r²SCAN run on inverse perovskite Ce3InN (remark: doubtful) finished: unit cell volume (5 atoms) = 124.2 Å³, volume per atom = 24.83 Å³
r2SCAN+rVV10 run on CsRb(SH)(SeH) in P21/m finished: unit cell volume = 349.3 Å³, number of formula units Z = 2
r²SCAN run on LiCd2GaSe4 in I-4 finished: unit cell volume (Z = 2) = 413.4 Å³, volume per atom = 25.84 Å³
LDA run on Ca2SF2 in P-3m1 finished: unit cell volume = 80.78 Å³, number of formula units Z = 1, volume per atom = 16.16 Å³